Calculated properties

At the GGA-PBEsol level, sudburyite (palladium antimonide) (P6_3/mmc, #194) shows a cell volume V of 80.56 Å³ and a number of atoms in the cell of 4.

According to r2SCAN meta-GGA, Ca2Pd3AgGe4 (P-4m2, #115) has a cell volume V of 192.0 Å³ and a number of formula units Z of 1.

At the PET-OMat-S (machine-learned potential) level, AgNiAl3 (P3m1, #156) shows a cell volume V (Z = 1) of 78.39 Å³.

According to GGA-PBE, SiSn (R3m, #160) has a cell volume V (hexagonal axes) of 836.7 Å³ and a number of formula units Z of 15.

According to r2SCAN meta-GGA, PdNiSn4 (P4/mmm, #123) has a cell volume V of 128.6 Å³ and a number of atoms in the cell of 6.

According to GGA-PBEsol, NiCuSn2 (P-6m2, #187) has a cell volume V (Z = 2) of 139.6 Å³ and a volume per atom of 17.45 Å³.

According to r2SCAN meta-GGA, ZrSn2O6 (P-31m, #162) has a cell volume V (Z = 1) of 110.4 Å³.

According to vdW-DF2, Au4PbGeP4 (Amm2, #38) has a cell volume V (Z = 2) of 468.9 Å³ and a volume per atom of 23.45 Å³.

At the r2SCAN meta-GGA level, Y2PtGe (Pmn21) shows a cell volume V of 181.9 Å³, a number of atoms in the cell of 8 and a volume per atom of 22.74 Å³.

According to GGA-PBEsol, L12 titanium trialuminide has a cell volume V of 61.55 Å³ and a number of atoms in the cell of 4.

At the revPBE level, CdCl2-type ferrous chloride (remark: it relaxed far from the starting structure) shows a cell volume V (hexagonal axes) of 269.2 Å³ and a number of formula units Z of 3.

According to GGA-PBE, rock-salt SnSe (Fm-3m) has a cell volume V of 221.7 Å³, a number of atoms in the cell of 8 and a volume per atom of 27.71 Å³.

According to GGA-PBEsol, NaAgSe (F-43m, #216) has a cell volume V (Z = 4) of 264.8 Å³.

At the HSE06 hybrid DFT level, silver indium sulfide (Pmn2_1, #31) shows a cell volume V of 202.4 Å³ and a number of atoms in the cell of 8.

According to GGA-PBEsol, MgZnSiO4 (Imma, #74) has a cell volume V (Z = 4) of 267.7 Å³.

At the r2SCAN meta-GGA level, Ca2AlTaO6 (R3, #146) shows a cell volume V (hexagonal axes, 30 atoms) of 363.0 Å³.